According to r2SCAN meta-GGA, the (01-11) surface of FeCo2 [P-3m1] (slab: large) has a r²SCAN ΔE_ads(O) of -0.712 eV.